Au$_{4}$CaBa$_{3}$ (space group P4/mmm, No. 123) was studied in r2SCAN meta-GGA, where its unit cell volume equals 236.3 Å³ and its number of formula units Z equals 1.
Within r2SCAN+U, CrFeCsF$_{6}$ (space group Imma, No. 74) is found to have a unit-cell volume of 567.7 Å³ and a number of formula units Z of 4.
PbTiBa$_{2}$O$_{6}$ (space group Fm$\bar{3}$m, No. 225) was studied in MACE-MPA-0 (machine-learned potential), where its cell volume V (40 atoms) equals 585.2 Å³.
YZr2AlN (space group Cmcm) was studied in r2SCAN meta-GGA, where its volume of the unit cell equals 375.8 Å³ and its number of formula units Z equals 4.
B2 PtSc was studied in DFT (PBEsol), where its volume of the unit cell (2 atoms) equals 34.64 Å³.
Within GFN1-xTB (tight binding), In3P2As (space group P3m1) is found to have a unit-cell volume (6 atoms) of 162.2 Å³ and a volume per atom of 27.03 Å³.
Mg$_{2}$HgS$_{2}$Te (space group P3m1, No. 156) was studied in PET-OMAD-S (machine-learned potential), where its conventional cell volume equals 317.8 Å³ and its number of atoms in the cell equals 12.
Within DFT (PBEsol), Nb5Au (space group P-1) is found to have a unit cell volume of 104.8 Å³ and a number of atoms in the cell of 6.
Within r2SCAN meta-GGA, SrTe$_{2}$O$_{6}$ (space group Ima2, No. 46) is found to have a cell volume of 626.8 Å³ and a number of formula units Z of 4.
Within DFT-LDA, diamond cubic silicon (space group Fd$\bar{3}$m, No. 227) is found to have a volume of the conventional unit cell of 157.6 Å³ and a number of atoms in the cell of 8.
Cs2Pd3S6U (space group Fmmm) was studied in r2SCAN+rVV10, where its volume of the unit cell (Z = 8) equals 2505 Å³.
ScYSi (space group P4/nmm, No. 129) was studied in r2SCAN meta-GGA, where its unit cell volume (Z = 2) equals 137.2 Å³.
Within r2SCAN meta-GGA, AlRh$_{3}$Mg$_{2}$ (space group Cmmm, No. 65) is found to have a unit-cell volume of 169.7 Å³, a number of atoms in the cell of 12 and a volume per atom of 14.14 Å³.
Within DFT-LDA, KRbAu2O4 (space group Amm2) (remark: doubtful: it relaxed to a cell whose proportions differ from the given one's by over 8%) is found to have a volume of the unit cell of 293.1 Å³ and a number of formula units Z of 2.
RhSbSe (space group Pmn2$_{1}$, No. 31) was studied in r2SCAN meta-GGA, where its conventional cell volume equals 124.7 Å³ and its number of formula units Z equals 2.
Within r2SCAN+D3(BJ), AlGa$_{2}$NAs$_{2}$ (space group P3m1, No. 156) is found to have a unit cell volume of 108.8 Å³ and a number of formula units Z of 1.
Within SevenNet-0 (machine-learned potential), Ni$_{4}$PdCoFe$_{2}$ (space group Pmmm, No. 47) is found to have a cell volume (Z = 1) of 93.65 Å³.
Within DFT (PBEsol), SnGe$_{2}$O$_{4}$ (space group Pmc2$_{1}$, No. 26) is found to have a unit cell volume (Z = 4) of 381.8 Å³.
Within PET-OMat-S (machine-learned potential), Sc4ZrRh (space group C2/m) is found to have a unit cell volume (12 atoms) of 260.2 Å³.
Within DFT (PBEsol), PtRh$_{3}$Y$_{4}$ (space group P4/mmm, No. 123) is found to have a unit cell volume (8 atoms) of 157.0 Å³ and a volume per atom of 19.63 Å³.
Sb$_{2}$S (space group P$\bar{3}$m1, No. 164) was studied in r2SCAN+D4, where its volume of the conventional unit cell (Z = 3) equals 248.9 Å³.
Within r2SCAN+U, Ba2Ti6O13 (space group C2/m) is found to have a unit cell volume (42 atoms) of 539.3 Å³.
Within r2SCAN+U, VPO$_{4}$ (vanadium(III) phosphate) (space group P6$_{3}$mc, No. 186) is found to have a unit cell volume of 241.3 Å³ and a number of atoms in the cell of 12.
C15 ScIr2 (space group Fd-3m) was studied in r2SCAN0, where its volume of the conventional unit cell (24 atoms) equals 391.7 Å³ and its volume per atom equals 16.32 Å³.
Within HSE06 hybrid DFT, Al$_{2}$CTe (space group I$\bar{4}$2d, No. 122) is found to have a volume of the conventional unit cell of 296.3 Å³ and a number of formula units Z of 4.
Hg$_{3}$Hf$_{5}$N$_{3}$ (space group P3m1, No. 156) was studied in r2SCAN meta-GGA, where its cell volume (11 atoms) equals 176.8 Å³.
Within r2SCAN+U, FeCsF$_{4}$ (space group I4$_{1}$/a, No. 88) is found to have a unit cell volume (Z = 4) of 490.6 Å³.
Al$_{5}$YN$_{6}$ (space group C2/m, No. 12) was studied in LAK, where its cell volume (Z = 2) equals 228.2 Å³.
CsGaTe2 (space group C2/c) was studied in r2SCAN meta-GGA, where its volume of the unit cell equals 673.1 Å³, its number of formula units Z equals 4 and its volume per atom equals 42.07 Å³.
Ca$_{2}$SF$_{2}$ (space group P$\bar{3}$m1, No. 164) was studied in r2SCAN+D3(BJ), where its volume of the conventional unit cell (Z = 1) equals 85.09 Å³.
Within MACE-MPA-0 (machine-learned potential), PdAs$_{2}$ (palladium diarsenide) (space group Pa$\bar{3}$, No. 205) is found to have a cell volume V (12 atoms) of 225.1 Å³.
Fe$_{3}$LaSr$_{2}$O$_{9}$ (space group P$\bar{3}$m1, No. 164) was studied in r2SCAN meta-GGA, where its cell volume V equals 171.4 Å³, its number of atoms in the cell equals 15 and its volume per atom equals 11.43 Å³.